{"formula": "Cu7MgMo3O16(SO4)", "sg": "Pm, #6", "xc": "hybrid DFT (HSE06)", "cell volume V [Å³]": 427.5, "number of formula units Z": 1, "volume per atom [Å³]": 13.36}